Computed values

Sc3MgFe in Pmma
functional: r2SCAN + SOC
MAE per unit volume: 0.30 MJ/m³
magnetic anisotropy energy (MAE): 0.20 meV per magnetic atom

CoGeON in P4/mmm
functional: r2SCAN + SOC
MAE per unit volume: -6.80 MJ/m³
magnetic anisotropy energy (MAE): -1.7 meV per magnetic atom